DFT results

Within r²SCAN+rVV10, BaScBi (space group I4/mmm) is found to have an abs. cross section per particle volume (small sphere in water, 400–700 nm) of 12 μm²/μm³ and an abs. cross section per particle volume (small sphere in water, 700–1350 nm) of 6.1 μm²/μm³.
Within DFT (r2SCAN), Ni5Cu2Sb (space group I4/mmm) is found to have an abs. cross section per particle volume (small sphere in water, 400–700 nm) of 20 μm²/μm³ and an abs. cross section per particle volume (small sphere in water, 700–1350 nm) of 4.0 μm²/μm³.
Within DFT (r2SCAN), CaLaMg2In2 (space group P-3m1) is found to have an abs. cross section per particle volume (small sphere in water, 400–700 nm) of 21 μm²/μm³ and an abs. cross section per particle volume (small sphere in water, 700–1350 nm) of 6.1 μm²/μm³.
La₆AgSe₅ (space group C2/m) was studied in r²SCAN+rVV10, where its abs. cross section per particle volume (small sphere in water, 400–700 nm) equals 29 μm²/μm³ and its abs. cross section per particle volume (small sphere in water, 700–1350 nm) equals 10 μm²/μm³.
VMnRu₂ (space group Fm-3m) was studied in DFT (r2SCAN), where its abs. cross section per particle volume (small sphere in water, 400–700 nm) equals 7.2 μm²/μm³ and its abs. cross section per particle volume (small sphere in water, 700–1350 nm) equals 3.2 μm²/μm³.
NbCo₄Ga (space group F-43m) was studied in DFT (r2SCAN), where its abs. cross section per particle volume (small sphere in water, 400–700 nm) equals 11 μm²/μm³ and its abs. cross section per particle volume (small sphere in water, 700–1350 nm) equals 3.5 μm²/μm³.
SrAg6Si2 (space group P4/mmm) was studied in DFT (r2SCAN), where its abs. cross section per particle volume (small sphere in water, 400–700 nm) equals 21 μm²/μm³ and its abs. cross section per particle volume (small sphere in water, 700–1350 nm) equals 6.9 μm²/μm³.
Within DFT (r2SCAN), LaPd2Zn (space group R-3m) is found to have an abs. cross section per particle volume (small sphere in water, 400–700 nm) of 20 μm²/μm³ and an abs. cross section per particle volume (small sphere in water, 700–1350 nm) of 5.3 μm²/μm³.